Simulation summary

## Al1 N3 Nb2 [C2/m, no. 12]
PET-OMat-S (machine-learned potential) results
unit cell volume (24 atoms): 244.5 Å³

## Nb1 Pd5 Zn1 [P4/mmm, no. 123]
LDA results
unit cell volume: 105.2 Å³
number of atoms in the cell: 7

## Fe1 Nb2 S6 [Cm, no. 8]
r2SCAN+D3(BJ) results
unit cell volume: 327.2 Å³
number of formula units Z: 2
volume per atom: 18.18 Å³

## AlBS3 [Cc]
r²SCAN results
cell volume: 392.6 Å³
number of formula units Z: 4

## As1 Bi1 Mg2 O6 [Cmcm, no. 63]
r²SCAN results
unit cell volume: 523.2 Å³
number of formula units Z: 4

## Al1 Ca2 Ga1 Nb2 O10 [C2, no. 5]
r²SCAN results
volume of the conventional unit cell: 408.6 Å³
number of formula units Z: 2

## Ag1 Au1 Cu1 [P2₁/m, no. 11]
r²SCAN results
conventional cell volume: 92.94 Å³
number of formula units Z: 2
volume per atom: 15.49 Å³

## KO (potassium peroxide) [Cmce, no. 64]
PBEsol results
cell volume V: 295.8 Å³
number of atoms in the cell: 16
volume per atom: 18.49 Å³